r²SCAN+rVV10 predicts that tetragonal Cs2PbBrF5 in I4mm has a cell volume V (18 atoms) of 408.2 Å³.

HSE06 hybrid DFT gives Hg2Zn5S4Se3 in R3m a conventional cell volume (hexagonal axes) of 964.1 Å³ and a number of formula units Z of 3.